First-principles data

Cs₂GeCl₅Br [I4mm] by hybrid DFT (HSE06) → volume of the unit cell 595.3 Å³, number of atoms in the cell 18
GaAlP₂ [P3m1] by DFT (PBE) → cell volume 83.45 Å³, number of atoms in the cell 4
layered LiTiO2 [R-3m] by AM05 → volume of the unit cell (hexagonal axes) 107.5 Å³, number of atoms in the cell 12
GdPdAl [Pnma] by hybrid DFT (HSE06) → unit cell volume 243.1 Å³, number of formula units Z 4
NaNiFeF6 [R3] by DFT (PBE) → cell volume (hexagonal axes, 27 atoms) 352.6 Å³
YSc₂GaN₄ [C2/m] by PET-MAD-S 1.6 (machine-learned potential) → unit cell volume 188.6 Å³, number of formula units Z 2
AuIn₂Ag₂Sb [R3̄m] by optPBE-vdW → unit cell volume (hexagonal axes) 451.3 Å³, number of atoms in the cell 18, volume per atom 25.07 Å³
MnRuGe [P6₃/mmc] by SevenNet-l3i5 (machine-learned potential) → cell volume V 81.60 Å³, number of formula units Z 2, volume per atom 13.60 Å³
MgCd₂Te₂S [Imm2] by PET-MAD-S 1.6 (machine-learned potential) → unit cell volume (Z = 2) 369.1 Å³
laitakarite (Bi₄Se₃) by rev-vdW-DF2 → unit-cell volume (hexagonal axes, Z = 3) 644.2 Å³
Zr₄MoIr₃ [I4/mmm] by DFT (r2SCAN) → cell volume V (Z = 2) 285.8 Å³
TiPdNi₂Si₄ [Pm] by DFT (PBEsol) → unit cell volume (8 atoms) 107.0 Å³, volume per atom 13.37 Å³
TlGa2AlAs4 [I-42m] by r²SCAN+SOC → cell volume (Z = 2) 390.7 Å³, volume per atom 24.42 Å³
Ca₃Ag₄Au₃ [Pnma] by DFT (r2SCAN) → conventional cell volume 884.4 Å³, number of atoms in the cell 40
RhAl [P6̄m2] by r²SCAN+rVV10 → volume of the conventional unit cell 27.67 Å³, number of formula units Z 1, volume per atom 13.84 Å³
SrRuZn₃ [Pm3̄m] by DFT (r2SCAN) → volume of the conventional unit cell 110.0 Å³, number of atoms in the cell 5
Hf4ZrN5 [I4/mmm] by DFT (PBEsol) → cell volume V 229.0 Å³, number of formula units Z 2
Zn₂AuInO₄ [R3m] by DFT (r2SCAN) → cell volume V (hexagonal axes, Z = 3) 317.0 Å³
W₂S₃Se [Pmn2₁] by PET-OMAD-S+D3(BJ) (machine-learned potential) → volume of the conventional unit cell 205.9 Å³, number of atoms in the cell 12, volume per atom 17.16 Å³
LaLuV₂O₆ [Pmn2₁] by r²SCAN+U → cell volume (Z = 2) 231.8 Å³, volume per atom 11.59 Å³
Sr₃TiMoO₇ [I4mm] by MACE-MPA-0 (machine-learned potential) → volume of the unit cell (24 atoms) 330.5 Å³
BaCr2P2 [I4/mmm] by DFT (r2SCAN) → volume of the unit cell 205.6 Å³, number of formula units Z 2, volume per atom 20.56 Å³
Ca14Fe4O19 [C2/m] by r²SCAN+U → unit cell volume (74 atoms) 989.4 Å³
KTlBr₂ [P3̄m1] by DFT (PBEsol) → unit cell volume (4 atoms) 141.5 Å³
PtAgCu₄ [Cm] by EAM (force field) → unit cell volume 156.4 Å³, number of atoms in the cell 12
Hf₂NbN₃ [P3̄m1] by SevenNet-0 (machine-learned potential) → volume of the unit cell (6 atoms) 69.40 Å³, volume per atom 11.57 Å³
BaCr₂As₂ [I4/mmm] by DFT (r2SCAN) → cell volume V 226.1 Å³, number of atoms in the cell 10
Cs₂BeO₂ [I4/mmm] by SCAN → cell volume V 242.8 Å³, number of atoms in the cell 10, volume per atom 24.28 Å³
YSc₄N₅ [C2/m] by DFT (PBE) → unit cell volume 243.0 Å³, number of formula units Z 2
ScCo₂Sn [Fm3̄m] by DFT (r2SCAN) → conventional cell volume 235.8 Å³, number of atoms in the cell 16, volume per atom 14.74 Å³
L12 PtAu₃ by PET-OMAD-S (machine-learned potential) → unit-cell volume (Z = 1) 65.49 Å³
Sr₇LaTi₆V₂N₁₆ [P4mm] by DFT (r2SCAN) → unit cell volume (32 atoms) 457.3 Å³